Calculated properties

Compound	Symmetry	Functional	Result
fluorite-type Al₂Pt	-	SevenNet-l3i5 (machine-learned potential)	unit-cell volume 210.2 Å³; number of formula units Z 4
Hf2Co6B	Fm-3m	WC	unit cell volume (Z = 4) 416.5 Å³
CaYIn	P63/mmc	r2SCAN meta-GGA	cell volume (6 atoms) 175.0 Å³
Ba4Zn4SiGePb2	Imm2	DFT (PBEsol)	unit cell volume (24 atoms) 698.8 Å³